Calculations on LiAg3TiSe3S (space group R3m) with PBEsol+U yield a unit cell volume (hexagonal axes) of 650.6 Å³ and a number of atoms in the cell of 27.
With MS-B86bl, we obtain for Hg2AgInSe4 (space group I-42m) a unit cell volume (Z = 2) of 467.9 Å³ and a volume per atom of 29.24 Å³.
With r2SCAN, we obtain for NiCu3Al2 (space group No. 65) a cell volume V of 145.1 Å³ and a number of formula units Z of 2.
Calculations on Ir2Si (space group No. 62) with PBEsol yield a cell volume V (12 atoms) of 160.1 Å³.
With HSE06, we obtain for Co3Al (space group No. 225) a unit cell volume of 191.2 Å³ and a number of formula units Z of 4.
With PET-MAD-S 1.6 (machine-learned potential), we obtain for Cd3SnSe2Te2 (space group No. 47) a conventional cell volume of 212.8 Å³, a number of atoms in the cell of 8 and a volume per atom of 26.60 Å³.
Calculations on ZrAuZn2 (space group Fm-3m) with r2SCAN yield a unit cell volume of 263.2 Å³, a number of formula units Z of 4 and a volume per atom of 16.45 Å³.
Calculations on chalcopyrite lithium gallium ditelluride (space group No. 122) with r2SCAN+rVV10 yield a unit cell volume (Z = 4) of 471.7 Å³ and a volume per atom of 29.48 Å³.
With PBEsol, we obtain for rocksalt cadmium(II) telluride a volume of the unit cell of 214.2 Å³ and a number of formula units Z of 4.
Calculations on Sr2LaCo3O7 (space group No. 3) with PBE+U yield a unit cell volume (13 atoms) of 177.1 Å³.
Calculations on ZrVC2 (space group No. 123) with SevenNet-l3i5 (machine-learned potential) yield a unit cell volume (4 atoms) of 45.12 Å³ and a volume per atom of 11.28 Å³.
Calculations on ottemannite ditin trisulfide with revPBE+D3 yield a volume of the conventional unit cell (Z = 4) of 444.2 Å³.